Simulation summary

Calculations on mobile holes (h⁺) in cubic perovskite CsSnBr$_3$ with r2SCAN + SOC (remark: The undoped crystal's own electrons and holes change the coefficient by 10 μV/K or more up to 10¹⁸ per cm³ at 600 K and up to 10¹⁸ at 900 K, and the second set's often at heavier doping and lower temperature too. Those values hang on the gap, and on giving electrons and holes the same relaxation time. r2SCAN usually makes a gap too narrow. HSE06 gives these bands a gap of 0.34 eV) yield a peak relaxation-time-normalized power factor at 600 K with S at least 100 μV K⁻¹ in absolute value of 2.1 ×10¹⁰ W/(m K² s) and a peak relaxation-time-normalized power factor at 900 K with S at least 100 μV K⁻¹ in absolute value of 4.5 ×10¹⁰ W/(m K² s).

With r2SCAN + SOC, we obtain for negative charge carriers (e⁻) in ordered AlSb$_{0.5}$As$_{0.5}$ (space group No. 122) a (PF/τ)_max (300 K) of 9.5 ×10¹⁰ W/(m K² s), a (PF/τ)_max (600 K) of 27 ×10¹⁰ W/(m K² s) and a (PF/τ)_max (900 K) of 58 ×10¹⁰ W/(m K² s).